DFT results

Within GGA-PBEsol, InGa2P3 (I-4m2) is found to have a v_t (polycrystal) of 3.154 km/s and a Debye temperature Θ_D from the average sound velocity of 373.9 K.